Within r2SCAN+D3(BJ), Ag₃In₂GaTe₆ (space group C2, No. 5) is found to have a cell volume (24 atoms) of 774.9 Å³. Within r2SCAN0, RbLi₃F₄ (space group P-62c, No. 190) is found to have a conventional cell volume of 228.2 Å³, a number of atoms in the cell of 16 and a volume per atom of 14.26 Å³. HfTiSi2 (space group Cmmm) was studied in r2SCAN, where its volume of the unit cell equals 127.6 Å³, its number of atoms in the cell equals 8 and its volume per atom equals 15.95 Å³. Within PET-MAD-S 1.6 (machine-learned potential), PbTi₃O₇ (space group P2₁/m, No. 11) is found to have a unit cell volume (22 atoms) of 267.3 Å³. Within LDA, Pd2CuGa (space group P4/mmm) is found to have a conventional cell volume of 52.71 Å³ and a number of formula units Z of 1. Ta₃WGe₃ (space group R3m, No. 160) was studied in r2SCAN, where its unit cell volume (hexagonal axes) equals 350.8 Å³ and its number of atoms in the cell equals 21. B3 beryllium monosulfide was studied in OFR2, where its unit cell volume equals 115.0 Å³ and its number of atoms in the cell equals 8. corundum-type indium sesquioxide (space group R-3c, No. 167) was studied in r2SCAN+rVV10, where its cell volume (hexagonal axes, 30 atoms) equals 379.2 Å³ and its volume per atom equals 12.64 Å³. TiWO5 (space group Pmn21) was studied in PET-OMAD-S (machine-learned potential), where its conventional cell volume (Z = 2) equals 183.0 Å³. Within r2SCAN, Sr₂MgAg₂Zn (space group Ibam, No. 72) is found to have a unit cell volume of 650.4 Å³ and a number of formula units Z of 4. Within LDA, TaW₆ (space group C2/m, No. 12) is found to have a volume of the unit cell (Z = 2) of 219.2 Å³ and a volume per atom of 15.66 Å³. Rb₂MnS₂ (space group P4₂/mcm, No. 132) was studied in r2SCAN, where its volume of the conventional unit cell equals 295.0 Å³ and its number of atoms in the cell equals 10. Within PET-MAD-S 1.6 (machine-learned potential), Bi₂Sb₂Se₃Te₃ (space group Cm, No. 8) is found to have a cell volume V (20 atoms) of 659.2 Å³ and a volume per atom of 32.96 Å³. KTlS₂ (space group I4/mcm, No. 140) was studied in r2SCAN+D3(BJ), where its cell volume V (Z = 4) equals 406.8 Å³. Within PET-OMat-S (machine-learned potential), ZrTiCo2Ge2 (space group Cm) is found to have a unit cell volume (12 atoms) of 180.6 Å³. Within PBEsol, Rh₆FeCuGa₈ (space group I4/mmm, No. 139) is found to have a volume of the conventional unit cell of 423.0 Å³ and a number of formula units Z of 2. Within r2SCAN+rVV10, AuSbTe (space group P3m1) is found to have a unit cell volume of 75.72 Å³ and a number of formula units Z of 1. Pt₃Cu (space group P4/mmm, No. 123) was studied in PBEsol, where its volume of the conventional unit cell equals 56.62 Å³, its number of formula units Z equals 1 and its volume per atom equals 14.16 Å³. Hf₃ZrO₈ (space group P1, No. 1) was studied in PBEsol, where its volume of the unit cell equals 137.7 Å³ and its number of atoms in the cell equals 12. Within PBE, copper trifluoride (CuF₃) (space group P6₃22, No. 182) is found to have a cell volume of 89.68 Å³ and a number of formula units Z of 2. Within MACE-MPA-0 (machine-learned potential), Cr₆CoRh (space group P-4m2, No. 115) is found to have a conventional cell volume of 192.6 Å³ and a number of atoms in the cell of 16. La₂MgO₄ (space group I4/mmm, No. 139) was studied in r2SCAN, where its cell volume V (14 atoms) equals 205.4 Å³. Within PET-MAD-S 1.6+D3(BJ) (machine-learned potential), In₂AlGaSb₄ (space group I-42m, No. 121) is found to have a unit cell volume (16 atoms) of 503.8 Å³. TaSn₃Se₈ (space group P-3m1, No. 164) was studied in rev-vdW-DF2, where its unit cell volume equals 303.9 Å³ and its number of formula units Z equals 1. Within r2SCAN, Be₂NiSiSe₄ (space group I-4, No. 82) is found to have a unit cell volume of 292.8 Å³ and a number of formula units Z of 2. Within TM, CaZnOTe (space group P6₃mc, No. 186) is found to have a volume of the conventional unit cell of 168.2 Å³, a number of formula units Z of 2 and a volume per atom of 21.03 Å³. Within r2SCAN, PdPt₃S₈ (space group C2/m, No. 12) is found to have a volume of the unit cell (24 atoms) of 432.0 Å³. Ag₃TeI (space group R3, No. 146) was studied in r2SCAN+rVV10, where its volume of the unit cell (hexagonal axes) equals 393.4 Å³ and its number of formula units Z equals 3. Within r2SCAN+rVV10, HgW₂Se₄ (space group Pmm2, No. 25) is found to have a volume of the conventional unit cell (Z = 1) of 176.8 Å³. Within r2SCAN-L, W₂SiC (space group Pmm2, No. 25) (remark: doubtful: it relaxed to a cell whose proportions differ from the given one's by over 8%) is found to have a unit-cell volume (Z = 1) of 52.29 Å³. Within r2SCAN+rVV10, TlAgBi₂SnSe₂S₃ (space group P3m1, No. 156) is found to have a unit cell volume (Z = 1) of 264.3 Å³. BeZn2Te3 (space group P3m1) was studied in r2SCAN0, where its conventional cell volume (Z = 1) equals 158.2 Å³.